{"formula": "CuO2F", "sg": "C2221, no. 20", "xc": "PBEsol+DMFT", "Sommerfeld coefficient γ [mJ/(mol K²)]": 2.240}
{"formula": "Ba2Ag3ZnGa4", "sg": "P-4m2, no. 115", "xc": "r2SCAN", "energy above hull (E_hull) [meV/atom]": 63, "atomization energy per atom [eV per atom]": 2.86, "D(EF) [per eV per atom]": 0.58, "band-structure Sommerfeld coefficient γ_band [mJ/(mol K²)]": 13.6, "density [g cm⁻³]": 6.76}
{"formula": "Lu4B3C4", "sg": "P-1, no. 2", "xc": "r2SCAN", "energy above hull (E_hull) [meV/atom]": 0.0, "atomization energy per atom [eV per atom]": 6.68, "D(EF) [per eV per atom]": 0.16, "band-structure Sommerfeld coefficient γ_band [mJ/(mol K²)]": 4.2, "density [g cm⁻³]": 9.40}
{"formula": "rhombohedral BaTiO3", "case": "under 8 GPa", "lab value": "BaTiO3 (P4mm) at ambient pressure: standard entropy 107.9 J/(mol K) (298 K)", "xc": "PBEsol", "S_298.15 [J/(mol K)]": 103.35}